Computed values

| Crystal | Space group | Theory | Remark | Energy of mixing from SrO and MgO in the Fm-3m structure [meV/atom] |
|---|---|---|---|---|
| SrMg3O4 | Pm-3m | PET-OMAD-S+D3(BJ) (machine-learned potential) | doubtful: the cell and its end members may not have kept one structure | 340.5 |
| SrMgO2 | P4/mmm | PET-OMAD-S+D3(BJ) (machine-learned potential) | doubtful: the cell and its end members may not have kept one structure | 352.3 |